Simulation summary

1. hexagonal CsCo₃S₄ (space group P6/mmm): r²SCAN cell volume V (Z = 1) 188.2 Å³, volume per atom 23.52 Å³
2. monoclinic PtNi₃GeSi₃ (space group Pm): GGA-PBEsol unit cell volume 103.5 Å³, number of formula units Z 1
3. LiRuB (space group Pbcm): r²SCAN volume of the unit cell 150.7 Å³, number of formula units Z 4
4. Nd3(OH)9·4H2O (space group Pm): r2SCAN+rVV10 volume of the conventional unit cell 281.2 Å³, number of formula units Z 1
5. orthorhombic RuCo₃Si₈ (space group Cmmm): MACE-MPA-0 (machine-learned potential) volume of the unit cell (Z = 2) 323.5 Å³
6. rhombohedral In₂Al₂AsSb₃ (space group R3m): MACE-MPA-0 (machine-learned potential) cell volume V (hexagonal axes) 744.9 Å³, number of formula units Z 3, volume per atom 31.04 Å³
7. monoclinic Na₄Sn₃S₈ (space group C2/c): r2SCAN+rVV10 volume of the unit cell 1435 Å³, number of atoms in the cell 60, volume per atom 23.91 Å³
8. orthorhombic InMnF₃ (space group Ama2): GGA-PBEsol (remark: not the ground state) conventional cell volume (Z = 4) 360.0 Å³
9. cubic ZrCu₂Sn (space group Fm3̄m): PET-MAD-S 1.6 (machine-learned potential) unit-cell volume 263.0 Å³, number of atoms in the cell 16, volume per atom 16.44 Å³
10. monoclinic LiMo₂(PO₄)₃ (space group C2): r2SCAN+U unit-cell volume (72 atoms) 933.8 Å³, volume per atom 12.97 Å³
11. monoclinic HfRuTi₂O₈ (space group P2): GGA-PBE volume of the conventional unit cell (Z = 1) 149.3 Å³
12. orthorhombic Li₂SnSeS₂ (space group Cmc2₁): r²SCAN volume of the unit cell 562.6 Å³, number of atoms in the cell 24